Q: What does HSE06 give for a substitutional ruthenium impurity at the lanthanum site (Ru(La)) in La–O glass (40 at.% La and 60 at.% O) (mean of the individual site values) (remark: this method missed its lab check; a learned potential made the glass)?
A: The Et − EV, vertical transition +1 → 0 is 3.74 eV, the E_CBM − ε_vert(+1→0) is 1.04 eV, the Et − EV, vertical transition 0 → +1 is 0.57 eV, the E_CBM − ε_vert(0→+1) is 4.21 eV, the Et − EV, vertical transition 0 → -1 is 3.98 eV and the E_CBM − ε_vert(0→-1) is 0.81 eV.

Q: What does HSE06 give for interstitial hydrogen (Hᵢ) in Al–Si–O glass (25 at.% Al, 12.5 at.% Si and 62.5 at.% O) (mean of the individual site values) (remark: this method missed its lab check; a learned potential made the glass; HSE06 spreads holes too much in silica; only 1 of 6 sites gave a value)?
A: The Et − EV, vertical transition -1 → 0 is 0.35 eV and the E_CBM − ε_vert(-1→0) is 5.33 eV.

Task: estimate the HSE06 result for a substitutional antimony impurity at the aluminum site (Sb(Al)) in La–Al–O glass (20 at.% La, 20 at.% Al and 60 at.% O) (mean of the individual site values) (remark: this method missed its lab check; a learned potential made the glass).
Answer: Et − EV, vertical transition 0 → +1 0.54 eV, E_CBM − ε_vert(0→+1) 4.74 eV, Et − EV, vertical transition -1 → 0 2.11 eV and E_CBM − ε_vert(-1→0) 3.16 eV

Q: What does HSE06 give for an oxygen monovacancy (V(O)) in Y–O glass (40 at.% Y and 60 at.% O) (mean of the individual site values) (remark: this method missed its lab check; a learned potential made the glass)?
A: The Et − EV, vertical transition +1 → +2 is 2.67 eV, the E_CBM − ε_vert(+1→+2) is 2.53 eV, the Et − EV, vertical transition -1 → 0 is 3.84 eV and the E_CBM − ε_vert(-1→0) is 1.35 eV.

Q: What does HSE06 give for a substitutional thallium impurity at the silicon site (Tl(Si)) in silicon-nitrogen glass (42.9 at.% Si and 57.1 at.% N) (mean of the individual site values) (remark: this method missed its lab check in oxides; a learned potential made the glass; only 1 of 6 sites gave a value)?
A: The Et − EV, vertical transition 0 → -1 is 1.88 eV and the E_CBM − ε_vert(0→-1) is 2.04 eV.

Q: What does HSE06 give for an oxygen monovacancy (V(O)) in W–O glass (25 at.% W and 75 at.% O) (mean of the individual site values) (remark: this method missed its lab check; a learned potential made the glass; only 2 of 6 sites gave a value)?
A: The Et − EV, vertical transition 0 → +1 is 2.89 eV and the E_CBM − ε_vert(0→+1) is 0.96 eV.

Task: estimate the HSE06 result for S on O's site in amorphous HfO2 (mean over sites) (remark: this method missed its lab check; a learned potential made the glass).
Answer: Et − EV, vertical transition -1 → 0 3.75 eV and E_CBM − ε_vert(-1→0) 1.91 eV

Q: What does HSE06 give for an oxygen monovacancy (V(O)) in Zr–O glass (33.3 at.% Zr and 66.7 at.% O) (mean of the individual site values) (remark: this method missed its lab check; a learned potential made the glass)?
A: The Et − EV, vertical transition +1 → +2 is 2.99 eV, the E_CBM − ε_vert(+1→+2) is 2.22 eV, the Et − EV, vertical transition 0 → +1 is 3.15 eV, the E_CBM − ε_vert(0→+1) is 2.06 eV, the Et − EV, vertical transition -1 → 0 is 3.78 eV and the E_CBM − ε_vert(-1→0) is 1.47 eV.